DFT results

At the AMSET (on r2SCAN's bands) level, orthorhombic ThBa₂O₄ (space group Pbam, No. 55) shows an electron drift mobility in the photodiode of 23.7 cm²/(V s) and a hole mobility in the photodiode of 3.6 cm²/(V s).